{"formula": "Li2Zr6Ru3Cl6", "sg": "R-3", "xc": "r2SCAN+rVV10", "unit cell volume (hexagonal axes) [Å³]": 1013, "number of formula units Z": 3}
{"formula": "RaPt", "sg": "Pm-3m", "xc": "DFT (PBE)", "unit-cell volume (Z = 1) [Å³]": 61.26}
{"formula": "Ru2AgSn4", "sg": "R-3m", "xc": "PET-MAD-S 1.6 (machine-learned potential)", "unit cell volume (hexagonal axes) [Å³]": 448.2, "number of formula units Z": 3}
{"formula": "VTiSi4", "sg": "F222", "xc": "DFT (PBEsol)", "cell volume V [Å³]": 313.9, "number of atoms in the cell": 24}
{"formula": "ZrTi3Pd4In2Sb2", "sg": "C2", "xc": "MACE-MPA-0+D3(BJ) (machine-learned potential)", "unit cell volume [Å³]": 469.5, "number of formula units Z": 2, "volume per atom [Å³]": 19.56}
{"formula": "GaAlN2", "sg": "P4/mmm", "xc": "PET-MAD-S 1.6+D3(BJ) (machine-learned potential)", "cell volume [Å³]": 34.88, "number of formula units Z": 1}
{"formula": "NH2Cl3", "sg": "P21/m", "xc": "r2SCAN+D4", "unit cell volume (12 atoms) [Å³]": 191.2, "volume per atom [Å³]": 15.93}
{"formula": "Pt2CoPdNi4Si4", "sg": "Amm2", "xc": "r2SCAN meta-GGA", "conventional cell volume [Å³]": 293.1, "number of formula units Z": 2}